First-principles data

U2Ta6O19 (space group Cmcm) was studied in r2SCAN+U, where its magnetic moment at the U site equals 1.67 μB.

MgPdPt4As (space group P4/mmm) was studied in r2SCAN meta-GGA (remark: metallic, and in good metals electrons carry most of the heat), where its ratio of bulk to shear moduli (K/G) equals 2.63, its compressional wave velocity equals 4.42 km/s, its shear sound velocity equals 2.22 km/s, its mean sound speed equals 2.49 km/s, its Debye characteristic temperature equals 295 K and its minimum lattice contribution to the thermal conductivity equals 0.78 W/(m K).

Within r2SCAN+D3(BJ), SnMo2S4Te2 (space group P3m1) is found to have a calculated VBM–CBM gap of 0.00 eV.

Within r2SCAN meta-GGA, Ti8CuAg3 (space group P4/mmm) is found to have a plasma frequency along the a axis of 3.3 eV and a ħω_p,c of 2.4 eV.

orthorhombic InN4Sc2Y (space group Cmmm, #65) was studied in DFT (PBEsol), where its conduction-band effective mass equals 0.28 m_0.

Within DFT (PBEsol), rhombohedral As5B2In3 (space group R3m, #160) is found to have a G_Hill of 32.11 GPa, an E_VRH of 83.38 GPa, a stiffness matrix element C11 of 102.2 GPa, a stiffness matrix element C12 of 44.03 GPa, a stiffness matrix element C13 of 42.55 GPa and a stiffness matrix element C33 of 172.8 GPa.

cubic AgScYZn (space group F-43m, #216) was studied in DFT (PBEsol), where its lowest optical-branch frequency at the BZ center (negative for an imaginary mode) equals 80.84 cm-1.

Ba(OH)Cl·4H2O (space group P-1) was studied in r2SCAN+rVV10 shifted to the HSE06 gap, where its direct absorption edge (α = 1 μm⁻¹) equals 6.61 eV, its calculated absorption edge offset above Eg equals 0.20 eV, its direct absorption edge (α = 10 μm⁻¹) equals 7.21 eV, its coefficient of direct absorption for 589 nm light equals 0.00 per μm and its theoretical maximum power conversion efficiency of a 0.5 μm thick solar cell from direct absorption equals 0.0 %.

Within the RPA on two polymorphs, post-aragonite BaCO3 is found to have a change in the energy above the starting phase on going from DFT to RPA of 0.0 meV atom⁻¹ and an energy above the starting polymorph (RPA) of 0.0 meV atom⁻¹.

The (10-11) surface of Fe3C (space group P6322) was studied in r2SCAN meta-GGA, where its r2SCAN-calculated energy of nondissociative adsorption of N2 equals -0.76 eV.

Ag2FeGeSe4 (space group Pmn21) was studied in r2SCAN meta-GGA, where its B0 equals 53 GPa.

monoclinic Br4CsMnNa (space group P21/m, #11) was studied in r2SCAN+U+rVV10 shifted to the HSE06 gap, where its direct absorption edge (α = 1 μm⁻¹) equals 4.93 eV, its calculated absorption edge offset above Eg equals 0.19 eV, its direct absorption edge (α = 10 μm⁻¹) equals 5.56 eV, its coefficient of direct absorption for 589 nm light equals 0.00 per μm and its theoretical maximum power conversion efficiency of a 0.5 μm thick solar cell from direct absorption equals 0.0 %.

triclinic In2S3Si (space group P-1, #2) was studied in r2SCAN+rVV10, where its vibrational free energy at 50 K equals 34 meV atom⁻¹, its vibrational free energy at 100 K equals 27 meV atom⁻¹, its vibrational free energy at 200 K equals 2 meV atom⁻¹, its vibrational free energy at 298 K equals -33 meV atom⁻¹, its vibrational free energy at 600 K equals -183 meV atom⁻¹ and its vibrational free energy at 1000 K equals -439 meV atom⁻¹.

Within r2SCAN meta-GGA, Sc3O2F5 (space group Pnma) is found to have an oxygen electric field gradient (Vzz) of -0.84 ×10²¹ V/m², a ηQ(O) of 0.99, a magnitude of CQ(O) of 0.519 MHz and a highest-frequency O NQR line of 0.138 MHz.

Within r2SCAN meta-GGA, tetragonal Ga4La2MgPt3 (space group P-4m2, #115) is found to have a distance between the nearest platinum and gallium atoms of 2.50 Å, a distance between the nearest magnesium and gallium atoms of 2.65 Å and a distance between the nearest lanthanum and platinum atoms of 3.27 Å.

Within r2SCAN meta-GGA, La3SbO7 (space group Cmcm) (at 300 K) is found to have a size of cubic forces relative to harmonic forces in per cent for classical thermal motion of 14, a percent of heat-carrying phonon scattering due to four-phonon processes of 17 and a tunnelling contribution as a percentage of thermal conductivity of 17.